r2SCAN+rVV10 predicts that rutile RuO$_2$(100) on cubic Sc$_3$InN(110), lattice match 2 has a work of separation of 4.55 J m⁻², a minimum interfacial distance of 2.01 Å and a work function difference (RuO$_2$ minus Sc$_3$InN) of 2.92 eV.
DFT (r2SCAN) gives IrCoCaGe$_2$ [I-4m2, no. 119] a 4p-projected electron count per Ge site in the occupied bands of 3.2 and an occupied Ge 4p band centre relative to E$_F$ of -3.80 eV.
DFT (r2SCAN) predicts that Ni$_4$ErAs$_2$ [P4$_2$/mnm, no. 136] has a shear elastic modulus of 69.6 GPa, a Young's modulus of 183 GPa, a negative ratio of transverse to axial strain of 0.31, a density of 9.57 g cm⁻³, a bulk modulus B of 164 GPa and a universal anisotropy of 0.21.
r2SCAN+rVV10 gives SbNSe [P21/c] a ⟨q$_{Bader}$⟩(Sb) of 0.66 e, a ⟨q$_{Bader}$⟩(N) of -0.02 e and a ⟨q$_{Bader}$⟩(Se) of -0.64 e.
r2SCAN+U+rVV10 gives Tl2CuMnBr5 [Cmc21] a VB1–VB2 splitting in the spin channel of the VBM of 0.00 eV.
HSE06 with spin–orbit coupling gives conduction electrons in B$_2$CS [I-42d, no. 122] a thermopower at 900 K for a doping level of 1e+18 cm⁻³ of -614 uV/K, a thermopower at 900 K for a doping level of 1e+19 cm⁻³ of -417 uV/K, a thermopower at 900 K for a doping level of 1e+20 cm⁻³ of -228 uV/K and a thermopower at 900 K for a doping level of 1e+21 cm⁻³ of -78 uV/K.
the study of doping limits (r2SCAN+rVV10, against HSE06's band edges) gives TiIn$_3$Se$_3$S$_2$ [P3, no. 143] an n-type doping limit below the conduction band minimum of -2.32 eV and a p-type doping limit above the VBM of 0.59 eV.
DFT (r2SCAN) predicts that NbTlB$_2$O$_6$ [Pna2$_1$, no. 33] has a C11 of 77.5 GPa, a C12 of 0.8 GPa, a C13 of 23.2 GPa, a C22 of 103 GPa, a C23 of 23.0 GPa and a C33 of 69.6 GPa.
DFT (r2SCAN) gives hexagonal Laves phase Os$_2$Y an average volume per atom of 17.9 Å³ per atom.
HSE06 with spin–orbit coupling gives hole-type charge carriers in TiSi$_2$O$_6$ [C2/c, no. 15] a maximum PF/τ at 300 K of 12 ×10¹⁰ W/(m K² s), a maximum PF/τ at 600 K of 18 ×10¹⁰ W/(m K² s) and a maximum PF/τ at 900 K of 22 ×10¹⁰ W/(m K² s).
DFT (r2SCAN) gives Hf2TiC3 [P-3m1] a principal component of the electric field gradient at the hafnium site of 1.21 ×10²¹ V/m², an EFG asymmetry parameter η at the Hf site of 0.00, an absolute value of the nuclear quadrupole coupling constant of hafnium of 98.9 MHz, a highest Hf NQR frequency of 21.2 MHz, a principal component of the electric field gradient at the titanium site of -0.43 ×10²¹ V/m² and an EFG asymmetry parameter η at the Ti site of 0.00.
DFT (r2SCAN) gives ZrIr7 [Fm-3m] a N(E$_F$) including spin-orbit coupling of 0.65 per eV per atom and a cohesion energy calculated with SO coupling of 6.67 eV per atom.